DFT results

With r²SCAN+rVV10, we obtain for RbK2Cu3Sb2 [R-3m] a shortest Cu–Sb bond length of 2.51 Å, a shortest K–Sb bond length of 3.45 Å and a shortest Rb–K bond length of 3.89 Å.
Calculations on Ac4N2Te2Se [C2/m] with r²SCAN+rVV10 yield a shortest Ac–N bond length of 2.32 Å, a shortest Ac–Se bond length of 3.11 Å and a shortest Ac–Te bond length of 3.47 Å.
Calculations on Cs2Pr2PaS6 [C2/m] with r²SCAN+rVV10 yield a shortest Pa–S bond length of 2.74 Å, a shortest Pr–S bond length of 2.87 Å and a shortest Cs–S bond length of 3.51 Å.
Calculations on Na4Zr5O12 [P-3m1] with DFT-r2SCAN yield a shortest Zr–O bond length of 1.98 Å and a shortest Na–O bond length of 2.40 Å.
Calculations on TaO2F [Cc] with DFT-r2SCAN yield a shortest Ta–O bond length of 1.87 Å and a shortest Ta–F bond length of 2.09 Å.
With r²SCAN+U, we obtain for NiRuTeO6 [P-31c] a shortest Te–O bond length of 1.96 Å, a shortest Ru–O bond length of 1.98 Å and a shortest Ni–O bond length of 2.12 Å.
Calculations on Zr2TiO6 [P42/mnm] with DFT-r2SCAN yield a shortest Ti–O bond length of 1.97 Å and a shortest Zr–O bond length of 2.10 Å.
Calculations on Sc4GeSe3 [Cmmm] with DFT-r2SCAN yield a shortest Sc–Ge bond length of 2.65 Å and a shortest Sc–Se bond length of 2.74 Å.